DFT results

compound; space group; system; theory; result
Ca₂CuGa₃Al₄; #21; Hg atom occupying a Ga lattice site (Hg_Ga) (5-fold site), 1 in 9; r2SCAN+SOC; average DOS within approximately ±0.4 eV of the Fermi level 0.252 states/eV per atom
WC-type ZrS; #187; -; GGA-PBEsol; average DOS within approximately ±0.4 eV of the Fermi level 0.223 states/eV per atom
Hf3Ta2TiN6; P3m1; -; HSE; average DOS within approximately ±0.4 eV of the Fermi level 0.184 states/eV per atom
L12 Fe₃Ge; -; Si atom occupying a Ge lattice site (Si_Ge), 12.5% Si; GGA-PBEsol; "average DOS within approximately ±0.4 eV of the Fermi level 0.937 states/eV per atom; degree of spin polarisation around EF -51.51 %; net spin magnetisation per cell 49.89 μ_B; maximum local spin moment 2.096 μ_B"
TaSn3SSe7; P3m1; +1% biaxial strain in the (0001) plane; BEEF-vdW; "average DOS within approximately ±0.4 eV of the Fermi level 0.256 states/eV per atom; elastic strain energy 1.938 meV/atom; mean in-plane normal stress in the tension-positive convention 1.098 GPa"
Hf₆Ir₅Rh; #2; -; OFR2; average DOS within approximately ±0.4 eV of the Fermi level 0.473 states/eV per atom
Y₄Sc₄CdIn₂₃; #139; -; r²SCAN; average DOS within approximately ±0.4 eV of the Fermi level 0.405 states/eV per atom
Sc₄Rh₇Ge₆; #229; Nb atom occupying a Sc lattice site (Nb_Sc), 1 in 8; rev-vdW-DF2; average DOS within approximately ±0.4 eV of the Fermi level 0.458 states/eV per atom
Pb₂IrO₄; #123; -; GGA-PBEsol; average DOS within approximately ±0.4 eV of the Fermi level 0.703 states/eV per atom
BaSi₂; #191; Cs atom occupying a Ba lattice site (Cs_Ba), 4.17% Cs; r2SCAN-L; average DOS within approximately ±0.4 eV of the Fermi level 0.540 states/eV per atom
FeSi₂; #123; -; SCAN; average DOS within approximately ±0.4 eV of the Fermi level 0.361 states/eV per atom
YCo2P2; Fmmm; -; HSE; "average DOS within approximately ±0.4 eV of the Fermi level 0.219 states/eV per atom; degree of spin polarisation around EF 6.27 %; maximum local spin moment 1.035 μ_B"
TaW₅Mo₆; #71; neutral W vacancy (V_W) (site 1 of 3), 24-atom cell; HSE; average DOS within approximately ±0.4 eV of the Fermi level 0.473 states/eV per atom
CaLaN₄; #5; neutral H interstitial defect (Hᵢ), 24-atom cell; LDA; average DOS within approximately ±0.4 eV of the Fermi level 0.415 states/eV per atom
ScTiCuAl₃; #156; 1 + 1 superlattice; revTPSS; average DOS within approximately ±0.4 eV of the Fermi level 0.543 states/eV per atom
HfMoGa; #129; -; r²SCAN; average DOS within approximately ±0.4 eV of the Fermi level 0.407 states/eV per atom